GGA-PBEsol gives Ru4Ti3Sc (Im-3m) a density of states within about 0.4 eV of the Fermi level of 0.332 states/eV per atom, a shear modulus (Hill average) of 105.3 GPa, a Young's modulus (Hill average) of 271.5 GPa, a highest zone-centre vibration of the computed cell of 319.0 cm⁻¹, a Poisson's ratio (Hill average) of 0.289 and a longitudinal speed of sound in a polycrystal of 6.473 km/s.